## CuY<sub>4</sub>Te<sub>2</sub>Se in No. 10
r2SCAN+rVV10 results
conventional cell volume: 210.6 Å³
number of formula units Z: 1

## Ta<sub>5</sub>Ge<sub>3</sub> in No. 140
PET-MAD-S 1.6 (machine-learned potential) results
conventional cell volume (Z = 4): 528.4 Å³
volume per atom: 16.51 Å³

## InHf in No. 123
r2SCAN results
conventional cell volume: 42.68 Å³
number of formula units Z: 1

## Fe2GaSi in Pm-3m
r2SCAN results
conventional cell volume: 173.9 Å³
number of formula units Z: 4
volume per atom: 10.87 Å³

## rhombohedral double perovskite TaBiBa<sub>2</sub>O<sub>6</sub>
MACE-MPA-0 (machine-learned potential) results
conventional cell volume (hexagonal axes, 30 atoms): 489.7 Å³

## SnMg<sub>2</sub>O<sub>4</sub> in No. 65
r2SCAN results
conventional cell volume (14 atoms): 162.5 Å³

## wurtzite CdSe
PET-MAD-S 1.6 (machine-learned potential) results
conventional cell volume (4 atoms): 115.4 Å³

## Au<sub>2</sub>SiSe<sub>3</sub> in No. 9
LDA results
conventional cell volume (24 atoms): 530.2 Å³

## SnBi<sub>2</sub>Te<sub>4</sub> in No. 166
PBE results
conventional cell volume (hexagonal axes, 21 atoms): 739.0 Å³

## Ru2FePb in Fm-3m
PET-OMat-S (machine-learned potential) results
conventional cell volume: 254.1 Å³
number of atoms in the cell: 16
volume per atom: 15.88 Å³

## Pt<sub>5</sub>RhTi<sub>2</sub> in No. 55
r2SCAN results
conventional cell volume (Z = 2): 237.4 Å³
volume per atom: 14.84 Å³

## MoTiN<sub>2</sub>O<sub>2</sub> in No. 12
PBEsol results
conventional cell volume: 297.6 Å³
number of formula units Z: 4

## AlCu<sub>3</sub>Li<sub>2</sub>O<sub>6</sub> in No. 12
r2SCAN results
conventional cell volume (24 atoms): 217.4 Å³

## ZrRbCsI<sub>6</sub> in No. 216
PBEsol results
conventional cell volume (36 atoms): 1517 Å³

## HfU<sub>3</sub>Rb<sub>2</sub>O<sub>12</sub> in No. 166
r2SCAN results
conventional cell volume (hexagonal axes, Z = 3): 1000 Å³

## Cr<sub>2</sub>Sr<sub>3</sub>O<sub>8</sub> in No. 5
r2SCAN+U results
conventional cell volume: 359.8 Å³
number of atoms in the cell: 26

## SnPtSr in No. 198
AM05 results
conventional cell volume: 335.2 Å³
number of atoms in the cell: 12
volume per atom: 27.93 Å³

## ZnSr<sub>4</sub> in No. 87
PBEsol results
conventional cell volume: 418.0 Å³
number of atoms in the cell: 10

## NbZr<sub>2</sub>Mg<sub>2</sub> in No. 139
r2SCAN results
conventional cell volume: 220.1 Å³
number of atoms in the cell: 10

## InCrHf<sub>2</sub> in No. 123
r2SCAN+rVV10 results
conventional cell volume (Z = 1): 74.94 Å³

## Mg<sub>2</sub>Cu<sub>2</sub>Se<sub>2</sub>S in No. 160
HSEsol results
conventional cell volume (hexagonal axes, 21 atoms): 396.7 Å³
volume per atom: 18.89 Å³

## SnCd<sub>2</sub>F<sub>6</sub> in No. 162
r2SCAN+rVV10 results
conventional cell volume: 141.2 Å³
number of formula units Z: 1

## Nb<sub>10</sub>CuN<sub>12</sub> in No. 162
r2SCAN results
conventional cell volume (23 atoms): 248.4 Å³
volume per atom: 10.80 Å³

## Cd<sub>3</sub>Be<sub>2</sub>Se<sub>5</sub> in No. 160
HSE06 results
conventional cell volume (hexagonal axes, 30 atoms): 719.6 Å³